Computed values

Q: What does r2SCAN meta-GGA give for silicon ditelluride (I-42d, #122) (uniaxial strain ε = -1.6% along [001])?
A: The lowest optical phonon at the zone centre (negative if imaginary) is 47.20 cm⁻¹, the mean lattice thermal conductivity at 300 K is 3.104 W/(m K), the lattice thermal conductivity across the c axis at 300 K is 2.908 W/(m K), the lattice thermal conductivity along the c axis at 300 K is 3.495 W/(m K) and the mean lattice thermal conductivity at 300 K with a single isotope of each element is 3.215 W/(m K).

Q: What does r2SCAN meta-GGA give for La₃Sb₂Te (P-3m1, #164)?
A: The lowest optical phonon at the zone centre (negative if imaginary) is 67.71 cm⁻¹.

Task: estimate the HSE06 hybrid DFT result for PtCu₃ intermetallic (Pm-3m, #221) (+2.4% biaxial strain parallel to (001), zero out-of-plane strain).
Answer: lowest optical phonon at the zone centre (negative if imaginary) 125.1 cm⁻¹

Task: estimate the PET-OMat-S (machine-learned potential) result for Nb₂Cr₃Mo intermetallic (R-3m, #166) (biaxially strained by -1% in the (0001) plane).
Answer: lowest optical phonon at the zone centre (negative if imaginary) 150.7 cm⁻¹

Task: estimate the HSE06 hybrid DFT result for yttrium scandium indium carbide (YSc₂InC) (P4/mmm, #123).
Answer: lowest optical phonon at the zone centre (negative if imaginary) 106.3 cm⁻¹

Q: What does GGA-PBEsol give for rubidium gold bromide (Rb₂AuBr) (Cmcm, #63)?
A: The lowest optical phonon at the zone centre (negative if imaginary) is 19.66 cm⁻¹.

Task: estimate the rVV10 result for C18H10Cl2As2O4 (P21/c).
Answer: lowest optical phonon at the zone centre (negative if imaginary) 27.42 cm⁻¹

Q: What does r2SCAN meta-GGA give for RuSn₂ intermetallic (I4/mcm, #140) (biaxially strained by -2% in the (110) plane)?
A: The lowest optical phonon at the zone centre (negative if imaginary) is 47.60 cm⁻¹.

Task: estimate the r2SCAN meta-GGA result for W2MnCr3 (Amm2).
Answer: lowest optical phonon at the zone centre (negative if imaginary) 120.7 cm⁻¹

Q: What does PET-OMat-S (machine-learned potential) give for CdHgS2 (R3m) (at 6 GPa)?
A: The lowest optical phonon at the zone centre (negative if imaginary) is 20.31 cm⁻¹.

Q: What does optB88-vdW give for Al₃Co₂ intermetallic (P-3m1, #164)?
A: The lowest optical phonon at the zone centre (negative if imaginary) is 192.9 cm⁻¹.

Q: What does HSE06 hybrid DFT give for strontium magnesium tin nitride (SrMg₃SnN₄) (Cm, #8) (biaxially strained by +2.25% in the (001) plane)?
A: The lowest optical phonon at the zone centre (negative if imaginary) is 60.43 cm⁻¹.

Task: estimate the HSE06 hybrid DFT result for L12 Pt₃Al (-2.25% [111] uniaxial strain, lateral dimensions fixed).
Answer: lowest optical phonon at the zone centre (negative if imaginary) 107.4 cm⁻¹

Q: What does GGA-PBEsol give for ordered AlP₀.₇₅Sb₀.₂₅ (Amm2, #38) (uniaxial strain ε = -1.2% along [100])?
A: The lowest optical phonon at the zone centre (negative if imaginary) is 51.73 cm⁻¹, the mean lattice thermal conductivity at 300 K is 27.67 W/(m K) and the mean lattice thermal conductivity at 300 K with a single isotope of each element is 27.98 W/(m K).

Task: estimate the GGA-PBEsol result for Sr₂SeF₂ (I4/mmm, #139).
Answer: lowest optical phonon at the zone centre (negative if imaginary) 90.97 cm⁻¹, mean electronic relative permittivity 4.077, long-wavelength refractive index (mean over directions) 2.019 and birefringence (extraordinary less ordinary index) -0.206

Q: What does DFT-LDA give for niobium arsenide (I4₁md, #109) (biaxially strained by +1% in the (110) plane)?
A: The lowest optical phonon at the zone centre (negative if imaginary) is 148.5 cm⁻¹.

Task: estimate the r²SCAN+D3(BJ) result for gold cyanide (P6mm, #183).
Answer: lowest optical phonon at the zone centre (negative if imaginary) 228.1 cm⁻¹

Task: estimate the MACE-MPA-0 (machine-learned potential) result for LaAg2Pt3 (Cmmm).
Answer: lowest optical phonon at the zone centre (negative if imaginary) 28.98 cm⁻¹

Task: estimate the GGA-PBEsol result for cesium zinc fluoride (Cs₂ZnF₅) (P4/mmm, #123) (biaxially strained by +2% in the (001) plane).
Answer: lowest optical phonon at the zone centre (negative if imaginary) 48.91 cm⁻¹

Task: estimate the rVV10 result for lithium strontium silver oxide (LiSr₂AgO₄) (P4/mmm, #123) (uniaxial strain ε = -3% along [001]).
Answer: lowest optical phonon at the zone centre (negative if imaginary) 109.2 cm⁻¹

Q: What does rev-vdW-DF2 give for YZrZn₂ intermetallic (Fm-3m, #225)?
A: The lowest optical phonon at the zone centre (negative if imaginary) is 126.6 cm⁻¹.

Q: What does HSE06 hybrid DFT give for EuSi2 (P6/mmm) (remark: not the ground state; doubtful: it relaxed to a cell whose proportions differ from the given one's by over 8%)?
A: The lowest optical phonon at the zone centre (negative if imaginary) is -97.29 cm⁻¹.

Q: What does PET-OMAD-S (machine-learned potential) give for In₂Al₂PSb₂As (C2, #5) (cell parameters taken from Ga₂Al₂PSb₂As)?
A: The lowest optical phonon at the zone centre (negative if imaginary) is 31.46 cm⁻¹.

Task: estimate the HISS result for HfAuCuAl intermetallic (F-43m, #216).
Answer: lowest optical phonon at the zone centre (negative if imaginary) 108.2 cm⁻¹

Task: estimate the MACE-MPA-0+D3(BJ) (machine-learned potential) result for Cs₄Sr₄AsPBi₂ (I4mm, #107).
Answer: lowest optical phonon at the zone centre (negative if imaginary) 28.95 cm⁻¹

Q: What does optPBE-vdW give for lead cadmium tin telluride (Pb₂CdSnTe₄) (P4mm, #99)?
A: The lowest optical phonon at the zone centre (negative if imaginary) is -34.83 cm⁻¹.

Q: What does r2SCAN meta-GGA give for indium(III) oxide (Pbcn, #60) (+1.5% [010] uniaxial strain, lateral dimensions fixed)?
A: The lowest optical phonon at the zone centre (negative if imaginary) is 96.58 cm⁻¹, the mean electronic relative permittivity is 4.755 and the long-wavelength refractive index (mean over directions) is 2.181.
In experiments on unstrained In2O3 (Ia-3), the electronic permittivity is 4.5 and the refractive index is 1.95 (at 1250 nm).

Task: estimate the DFT-LDA result for epsilon-indium monoselenide (P-6m2, #187) (uniaxial strain ε = +2.4% along [0001]).
Answer: lowest optical phonon at the zone centre (negative if imaginary) 13.75 cm⁻¹

Q: What does PET-MAD-S 1.6 (machine-learned potential) give for gallium nitride (Ga₂N) (R-3m, #166)?
A: The lowest optical phonon at the zone centre (negative if imaginary) is -46.91 cm⁻¹.

Task: estimate the BEEF-vdW result for Mg₂Pd intermetallic (I4/mmm, #139).
Answer: lowest optical phonon at the zone centre (negative if imaginary) 158.6 cm⁻¹

Task: estimate the N12 result for NbIr (P4/mmm) (+1.6% biaxial strain in the (110) plane, other dimensions held).
Answer: lowest optical phonon at the zone centre (negative if imaginary) 131.4 cm⁻¹

Q: What does MACE-MPA-0 (machine-learned potential) give for ordered GaAs₀.₅Sb₀.₅ (P3m1, #156) (uniaxial strain ε = +2.4% along [11-20])?
A: The lowest optical phonon at the zone centre (negative if imaginary) is 38.67 cm⁻¹.